When a S-site vacancy in Cs3DyS6Tb2 (C2/m, monoclinic) (site 4i at 0.23 0 0.68) is calculated with r2SCAN+rVV10 with HSE06 band edges (remark: further charges may be stable), the unpaired electron count at charge +2 is 0.00, the unpaired electron count at charge +1 is 1 and the unpaired electron count at charge 0 is 0.00.

We ran r2SCAN+rVV10 with HSE06 band edges on a Nb dopant on a Zr site in OTeZr (P4/nmm, tetragonal) and found that its unpaired electron count at charge +1 is 0.00 and its unpaired electron count at charge 0 is 1.

When N on S's site in Cd3ZnS4 (P-43m) is calculated with r2SCAN with HSE06 band edges, the unpaired electron count at charge +3 is 2, the unpaired electron count at charge +2 is 1, the unpaired electron count at charge +1 is 0.00, the unpaired electron count at charge 0 is 1 and the unpaired electron count at charge -1 is 0.00.

When a F dopant on a Se site in Cu6NbSe8Ta (F-43m, cubic) (site 16e at 0.12 0.12 0.12) is calculated with r2SCAN with HSE06 band edges, the unpaired electron count at charge +1 is 0.00, the unpaired electron count at charge 0 is 1 and the unpaired electron count at charge -1 is 0.00.